Calculated properties

[r²SCAN+rVV10] triclinic ZnLiI3 (P1): cell volume = 693.4 Å³, number of atoms in the cell = 20, volume per atom = 34.67 Å³